{"formula": "CdHgTe₂", "sg": "#115", "xc": "DFT-LDA", "unit cell volume [Å³]": 131.6, "number of atoms in the cell": 4, "volume per atom [Å³]": 32.91}
{"formula": "Sr6Te5Se", "sg": "C2/m", "xc": "HSE", "conventional cell volume [Å³]": 873.6, "number of formula units Z": 2, "volume per atom [Å³]": 36.40}
{"formula": "Ti₅Co", "sg": "#123", "xc": "AM05", "unit-cell volume (6 atoms) [Å³]": 91.40, "volume per atom [Å³]": 15.23}
{"formula": "HfZr3Ir4Sb4", "sg": "P-42m", "xc": "HSE12s+SOC", "volume of the conventional unit cell [Å³]": 254.4, "number of formula units Z": 1}
{"formula": "Nd₃Cu₂Ga₃", "sg": "#63", "xc": "r²SCAN", "unit cell volume (Z = 4) [Å³]": 695.4}
{"formula": "Ti3Nb2Mn6Al", "sg": "P-3m1", "xc": "GGA-PBEsol", "volume of the unit cell (Z = 1) [Å³]": 158.5}
{"formula": "ScCrS₃", "sg": "#148", "xc": "r²SCAN", "cell volume (hexagonal axes) [Å³]": 572.4, "number of formula units Z": 6}
{"formula": "SnSi3C2Ge2", "sg": "Pmm2", "xc": "GGA-PBEsol", "unit-cell volume (8 atoms) [Å³]": 130.7, "volume per atom [Å³]": 16.34}
{"formula": "TiWSi₂C₄", "sg": "#156", "xc": "r²SCAN", "conventional cell volume [Å³]": 92.93, "number of atoms in the cell": 8, "volume per atom [Å³]": 11.62}
{"formula": "ZrGe2", "sg": "P4/nmm", "xc": "GGA-PBEsol", "conventional cell volume [Å³]": 111.9, "number of formula units Z": 2}
{"formula": "Fe₅Ir₆Ga", "sg": "#12", "xc": "GGA-PBEsol", "remark": "not the ground state", "volume of the conventional unit cell (Z = 2) [Å³]": 305.8}
{"formula": "Cu₂O₃ (dicopper trioxide)", "sg": "#43", "xc": "r²SCAN", "conventional cell volume (40 atoms) [Å³]": 392.3}
{"formula": "Ga₄Al₃N₇", "sg": "#160", "xc": "GGA-PBEsol", "cell volume V (hexagonal axes) [Å³]": 374.6, "number of formula units Z": 3}
{"formula": "ZrTiO4", "sg": "I-4m2", "xc": "PET-OMat-S (machine-learned potential)", "unit cell volume [Å³]": 157.7, "number of atoms in the cell": 12}
{"formula": "wurtzite GaAs", "sg": "P63mc", "xc": "r²SCAN", "volume of the unit cell (Z = 2) [Å³]": 91.57, "volume per atom [Å³]": 22.89}
{"formula": "Cs₂Mg₂Si₂O₇", "sg": "#162", "xc": "MACE-MPA-0 (machine-learned potential)", "unit-cell volume (Z = 1) [Å³]": 171.4, "volume per atom [Å³]": 13.19}
{"formula": "CaCuZn₂Sn", "sg": "#42", "xc": "HISS+SOC", "conventional cell volume [Å³]": 409.0, "number of atoms in the cell": 20}
{"formula": "Pb5Sn3S8", "sg": "Pmm2", "xc": "GGA-PBEsol", "conventional cell volume [Å³]": 396.8, "number of atoms in the cell": 16}
{"formula": "In2Ga2AsPSb2", "sg": "Pm", "xc": "rSCAN", "conventional cell volume [Å³]": 223.4, "number of formula units Z": 1, "volume per atom [Å³]": 27.92}
{"formula": "ScNbSi2", "sg": "Pmn21", "xc": "PET-OMat-S (machine-learned potential)", "unit cell volume [Å³]": 133.1, "number of formula units Z": 2}
{"formula": "BaGa₃SbO₅", "sg": "#8", "xc": "r²SCAN", "cell volume V (Z = 12) [Å³]": 2196}
{"formula": "ScGe2GaTe5", "sg": "P3m1", "xc": "rev-vdW-DF2", "cell volume V (Z = 1) [Å³]": 251.7}
{"formula": "InGaN₂", "sg": "#156", "xc": "PET-MAD-S 1.6+D3(BJ) (machine-learned potential)", "volume of the unit cell (4 atoms) [Å³]": 53.28, "volume per atom [Å³]": 13.32}
{"formula": "GeVN₂", "sg": "#166", "xc": "GGA-PBEsol", "unit cell volume (hexagonal axes, 12 atoms) [Å³]": 117.7}